CdSiAs2(110) with an AlGaAs2(112) [zincblende (110)] overlayer, coincidence cell 3 / r2SCAN+rVV10 with dielectric-dependent hybrid r2SCAN band edges (remark: not checked against measurements) / valence offset (film less substrate): -0.11 eV / conduction offset (film less substrate): 0.20 eV
CaIrGaSn [Cmc21], pressure: 0.5 GPa / HSE12s+SOC / calculated band gap: 0.00 eV
Li2C2N2TeSe [P3m1] / r²SCAN / mean electron effective mass: 1.35 electron masses
ZnSn5 [Cmmm] / r²SCAN (remark: doubtful: it relaxed to a cell whose proportions differ from the given one's by over 8%) / lowest optical phonon at the zone centre (negative if imaginary): -45.36 cm⁻¹